Computed values

- orthorhombic SrLuCuS₃ [#63]: r2SCAN+rVV10 conventional cell volume (Z = 4) 496.8 Å³
- monoclinic Y₃AgO₆ [#10]: rMS-RPBEl conventional cell volume (Z = 1) 138.1 Å³
- trigonal SbP [#164]: r2SCAN+D4 conventional cell volume 112.0 Å³, number of atoms in the cell 4, volume per atom 28.00 Å³
- hexagonal Li₃As [#194]: DFT-PBEsol conventional cell volume (8 atoms) 127.9 Å³, volume per atom 15.99 Å³
- trigonal HgBe₄Se₅ [#143]: r2SCAN+rVV10 conventional cell volume (60 atoms) 1154 Å³
- tetragonal Na₄TeO₅ [#79]: DFT-r2SCAN conventional cell volume (Z = 2) 252.8 Å³
- orthorhombic ReRhSi₃ [#60]: DFT-PBEsol conventional cell volume 559.6 Å³, number of formula units Z 8
- spinel CdAl₂O₄: DFT-PBEsol conventional cell volume 591.3 Å³, number of atoms in the cell 56, volume per atom 10.56 Å³
- trigonal Pt₄Cu₂Se₃S₃ [#156]: DFT-PBEsol conventional cell volume 208.5 Å³, number of formula units Z 1
- orthorhombic VNbSe₄ [#65]: DFT-PBEsol conventional cell volume (12 atoms) 253.9 Å³
- rhombohedral HfTaCN [#160]: PET-OMat-S (machine-learned potential) conventional cell volume (hexagonal axes, Z = 3) 138.3 Å³
- orthorhombic Pb₂CaFeO₄ [#47]: DFT-PBEsol conventional cell volume 122.4 Å³, number of atoms in the cell 8, volume per atom 15.30 Å³